Computed values

DFT (r2SCAN) run on Rb5PaO5 (C2/c) finished: principal EFG component Vzz at the Pa site = 85.9 ×10²¹ V/m², η of the EFG at Pa = 0.07
DFT (r2SCAN) run on tetragonal IrO4Ta (I4_1md) finished: principal EFG component Vzz at the Ta site = 11.5 ×10²¹ V/m², absolute value of the nuclear quadrupole coupling constant of tantalum = 882 MHz, max. NQR freq. (Ta) = 169 MHz
r2SCAN+rVV10 run on tetragonal Br4OW (I4/m) finished: principal EFG component Vzz at the Br site = 21.7 ×10²¹ V/m², η of the EFG at Br = 0.06, absolute value of the nuclear quadrupole coupling constant of bromine = 162 MHz, max. NQR freq. (Br) = 81.2 MHz
r2SCAN+U run on rhombohedral B2NiO6Pt (R-3) finished: principal EFG component Vzz at the Ni site = -0.52 ×10²¹ V/m², η of the EFG at Ni = 0.00, absolute value of the nuclear quadrupole coupling constant of nickel = 2.05 MHz, max. NQR freq. (Ni) = 1.03 MHz, principal EFG component Vzz at the B site = 2.72 ×10²¹ V/m², η of the EFG at B = 0.00
DFT (r2SCAN) run on monoclinic Cu3Ge2Zr (C2/m) finished: principal EFG component Vzz at the Zr site = 2.63 ×10²¹ V/m², η of the EFG at Zr = 0.19, absolute value of the nuclear quadrupole coupling constant of zirconium = 11.2 MHz, max. NQR freq. (Zr) = 3.34 MHz
DFT (r2SCAN) run on trigonal AsPt (P-3m1) finished: principal EFG component Vzz at the As site = 9.84 ×10²¹ V/m², η of the EFG at As = 0.00, absolute value of the nuclear quadrupole coupling constant of arsenic = 74.0 MHz, max. NQR freq. (As) = 37.0 MHz
r2SCAN+rVV10 run on triclinic Cs2Sb2Se5 (P-1) finished: principal EFG component Vzz at the Cs site = -6.90 ×10²¹ V/m², η of the EFG at Cs = 0.86, absolute value of the nuclear quadrupole coupling constant of cesium = 0.572 MHz, max. NQR freq. (Cs) = 0.113 MHz, principal EFG component Vzz at the Sb site = -19.6 ×10²¹ V/m², η of the EFG at Sb = 0.44
r2SCAN+rVV10 run on tetragonal Ag2KSbSe4 (I-42m) finished: principal EFG component Vzz at the Sb site = 1.62 ×10²¹ V/m², η of the EFG at Sb = 0.00, absolute value of the nuclear quadrupole coupling constant of antimony = 21.2 MHz, max. NQR freq. (Sb) = 6.37 MHz, principal EFG component Vzz at the Se site = 41.3 ×10²¹ V/m², η of the EFG at Se = 0.56